Calculated properties

Formula  Symmetry  Functional  Remark  Result
In2Te2Se  Cc  r2SCAN+rVV10 and r2SCAN  signs depend on the cell's orientation  piezoelectric coefficient d31 -0.9 pC/N; piezoelectric coefficient d32 -4.2 pC/N; piezoelectric coefficient d33 1.9 pC/N; piezoelectric coefficient d35 -4.2 pC/N
Ag2ScAlTe4  I-4  r2SCAN+rVV10 and r2SCAN  signs depend on the cell's orientation  piezoelectric coefficient d14 5.4 pC/N; piezoelectric coefficient d15 -3.6 pC/N; piezoelectric coefficient d31 -5.0 pC/N; piezoelectric coefficient d36 -1.9 pC/N
LaCuO3  Ama2  DFT-r2SCAN  signs depend on the cell's orientation  piezoelectric coefficient d15 -7.0 pC/N; piezoelectric coefficient d24 -1.0 pC/N; piezoelectric coefficient d31 -0.3 pC/N; piezoelectric coefficient d32 -1.2 pC/N; piezoelectric coefficient d33 -0.8 pC/N
Zn2SiO4  I-42m  DFT-r2SCAN  signs depend on the cell's orientation  piezoelectric coefficient d14 7.5 pC/N; piezoelectric coefficient d36 11.9 pC/N
TiV3O8  P1  r2SCAN+U and HSE06  signs depend on the cell's orientation  piezoelectric coefficient d11 0.7 pC/N; piezoelectric coefficient d12 -0.2 pC/N; piezoelectric coefficient d13 0.1 pC/N; piezoelectric coefficient d14 0.9 pC/N; piezoelectric coefficient d15 -1.3 pC/N; piezoelectric coefficient d16 -0.9 pC/N
CuFeSe2  P-42m  r2SCAN and PBEsol+U  signs depend on the cell's orientation  piezoelectric coefficient d14 3.3 pC/N; piezoelectric coefficient d36 9.7 pC/N